Computed values

Formula & Space group & Case & Functional & Remark & Result \\
\hline
SrGeP & P4/nmm & - & DFT-PBEsol & - & lowest optical phonon frequency at Γ (imaginary shown as negative) 24.18 cm⁻¹ \\
Cu$_{2}$Nb$_{4}$O$_{11}$ & Cc & temperature: 300 & DFT-HSE06 & - & component of the lattice thermal conductivity tensor along c at 300 K (DFT-HSE06, BTE) 2.66 W/(m·K) \\
gamma-Ca$_{2}$SiO$_{4}$ & - & - & DFT-r2SCAN & - & total (electronic + ionic) dielectric constant 7.6 \\
ordered WSe$_{0.5}$Te$_{1.5}$ & - & freestanding sheet & TM & doubtful & electron affinity 3.84 eV \\
Fe8Si & I4/mmm & - & r2SCAN with spin–orbit coupling & - & spin magnetisation 2.29 T \\
In$_{2}$Se$_{3}$ & Cc & at 600 K & r2SCAN+rVV10 & - & phonon frequency at 50% of cumulative κ$_{lat}$ (grain size 100 nm) 29 cm⁻¹; phonon frequency at 90% of cumulative κ$_{lat}$ (grain size 100 nm) 70 cm⁻¹ \\
KNdPdO3 & C2/m & at 300 K & DFT-r2SCAN & - & cubic force at classical thermal amplitudes (% of harmonic) 18; four-phonon percentage of the total scattering rate of heat-carrying phonons 9; percentage of κ$_{lat}$ carried by phonon coherences 7 \\
Rb$_{2}$K$_{3}$S$_{3}$ & I4/m & - & r2SCAN+rVV10 shifted to the HSE06 gap & - & n$_{o}$(589 nm) 1.87; index of refraction for c-polarized light (589 nm) 1.96 \\
Pt$_{7}$Ag$_{3}$ & Amm2 & - & DFT-r2SCAN & - & interband imaginary permittivity ε″ at 0.5 eV 140; interband imaginary permittivity ε″ at 0.75 eV 91; interband imaginary permittivity ε″ at 1 eV 68; interband imaginary permittivity ε″ at 1.25 eV 48; interband imaginary permittivity ε″ at 1.5 eV 36; interband imaginary permittivity ε″ at 2 eV 22 \\
C$_{4}$H$_{3}$CuI$_{2}$N$_{2}$ & P2$_{1}$2$_{1}$2$_{1}$ & - & r2SCAN+rVV10 & - & E$_{form}$ 0.07 eV per atom \\
C15 TaCo$_{2}$ & - & - & DFT-r2SCAN & - & one-dimensional rms displacement of Ta atoms at 0 K 0.031 Å; one-dimensional rms displacement of Co atoms at 0 K 0.037 Å \\
baddeleyite (ZrO$_{2}$) & - & vacancy-Nb pair (V$_\text{Zr}$–Nb$_\text{Zr}$) & DFT-r2SCAN & - & trap level E$_{t}$ − E$_{v}$ (−3/−4) 4.06 eV \\